Computed values

NiAl₄ in I4/m / PET-OMat-S (machine-learned potential) / average volume per atom 14.6 Å³/atom
KTi₂PbO₆ in C2/c / MACE-MPA-0 (machine-learned potential) / average volume per atom 16.5 Å³/atom
RuRh2In3 in P4/mmm / PET-OMat-S (machine-learned potential) / average volume per atom 16.9 Å³/atom
BaLa₂MnN₄ in Cmcm / DFT (r2SCAN) / average volume per atom 17.7 Å³/atom